Computed values

L21 Ni2HfSn
functional: r²SCAN
heat capacity C_p at 300 K: 100.8 J/(mol K)
mass-specific heat capacity at 300 K: 0.243 J/(g K)
electronic part of the specific heat: 1.2 J/(mol K)

monoclinic rhodium palladium germanide Rh3PdGe4 in Pm
functional: r²SCAN
energy above the convex hull: 0.0 meV/atom
cohesion energy: 5.04 eV atom⁻¹
DOS at the Fermi level: 0.27 per eV per atom
bare linear specific-heat coefficient γ_b: 5.04 mJ/(mol K²)
D_calc: 9.53 g/cm^3

monoclinic rubidium nickel neptunium sulfide RbNiNpS3 in P2_1/m
functional: r2SCAN+rVV10
energy above the convex hull: 12 meV/atom
cohesion energy: 4.76 eV atom⁻¹
DOS at the Fermi level: 0.23 per eV per atom
bare linear specific-heat coefficient γ_b: 3.30 mJ/(mol K²)
D_calc: 5.14 g/cm^3
formation energy per atom including spin-orbit coupling: -1.437 eV atom⁻¹

intermetallic Y2Ni2Sn, thin film exposing the (100) face, about 7 Å thick (on the ordered crystal's own axes)
functional: PBEsol+DMFT
electronic specific-heat coefficient γ: 10.765 mJ/(mol K²)

rhombohedral thallium actinium plutonium oxide Tl2AcPu3O12 in R-3m
functional: r²SCAN
molar heat capacity at constant volume at 50 K: 121 J/(mol K)
molar heat capacity at constant volume at 100 K: 211 J/(mol K)
molar heat capacity at constant volume at 200 K: 320 J/(mol K)
molar heat capacity at constant volume at 298 K: 373 J/(mol K)
molar heat capacity at constant volume at 600 K: 425 J/(mol K)
molar heat capacity at constant volume at 1000 K: 439 J/(mol K)

YZnAsO in R-3m
functional: r²SCAN
entropy of lattice vibrations at 50 K: 10.4 J/(mol K)
entropy of lattice vibrations at 100 K: 36.4 J/(mol K)
entropy of lattice vibrations at 200 K: 83.2 J/(mol K)
entropy of lattice vibrations at 298 K: 117.2 J/(mol K)
entropy of lattice vibrations at 600 K: 183.2 J/(mol K)
entropy of lattice vibrations at 1000 K: 233.2 J/(mol K)

orthorhombic intermetallic YCo2Al10 in Cmcm
functional: r²SCAN
energy above the convex hull: 2 meV/atom
cohesion energy: 4.18 eV atom⁻¹
DOS at the Fermi level: 0.32 per eV per atom
bare linear specific-heat coefficient γ_b: 9.9 mJ/(mol K²)
D_calc: 4.00 g/cm^3

InF3 in R-3c
functional: r²SCAN
molar heat capacity at constant volume at 50 K: 20.8 J/(mol K)
molar heat capacity at constant volume at 100 K: 46.0 J/(mol K)
molar heat capacity at constant volume at 200 K: 73.2 J/(mol K)
molar heat capacity at constant volume at 298 K: 84.8 J/(mol K)
molar heat capacity at constant volume at 600 K: 95.6 J/(mol K)
molar heat capacity at constant volume at 1000 K: 98.0 J/(mol K)
expt.: heat capacity 92 J/(mol K) (298 K)

trigonal intermetallic CaLaPt2Zn2 in P-3m1
functional: r²SCAN
energy above the convex hull: 34 meV/atom
cohesion energy: 4.27 eV atom⁻¹
DOS at the Fermi level: 0.62 per eV per atom
bare linear specific-heat coefficient γ_b: 8.70 mJ/(mol K²)
D_calc: 9.02 g/cm^3
formation energy per atom including spin-orbit coupling: -0.862 eV atom⁻¹

hafnium titanium oxide HfTi2O, thin film exposing the (100) face, about 9 Å thick (on the ordered crystal's own axes), with Ge for the outermost Ti
functional: PBEsol+DMFT
electronic specific-heat coefficient γ: 7.040 mJ/(mol K²)

orthorhombic YRh2B2C in Fmmm
functional: PBEsol+DMFT
electronic specific-heat coefficient γ: 4.326 mJ/(mol K²)

LaBi2F11 in Ibam
functional: r²SCAN
energy above the convex hull: 51 meV/atom
cohesion energy: 4.11 eV atom⁻¹
DOS at the Fermi level: 0.08 per eV per atom
bare linear specific-heat coefficient γ_b: 2.7 mJ/(mol K²)
D_calc: 5.27 g/cm^3
formation energy per atom including spin-orbit coupling: -2.732 eV atom⁻¹